{"formula": "GdAgO2", "sg": "R-3m", "xc": "HSE12s", "calculated E_g [eV]": 3.89}
{"formula": "C12OBr10", "sg": "P-1", "xc": "HSE06", "calculated E_g [eV]": 3.44}
{"formula": "NaLaEuH6", "sg": "P3", "xc": "HSE06", "calculated E_g [eV]": 1.78}
{"formula": "Rb2InBiH", "sg": "P21/m", "xc": "HSE06", "calculated E_g [eV]": 0.00}
{"formula": "RuCuAl", "sg": "P4/nmm", "xc": "LAK", "calculated E_g [eV]": 0.00}
{"formula": "Na2MgFeF7", "sg": "Imma", "xc": "HSE06", "calculated E_g [eV]": 5.38}
{"formula": "Ag3BiO4", "sg": "P-43m", "xc": "PBEsol", "calculated E_g [eV]": 0.00}
{"formula": "TaMo6Cr", "sg": "Cmmm", "xc": "optB88-vdW", "calculated E_g [eV]": 0.00}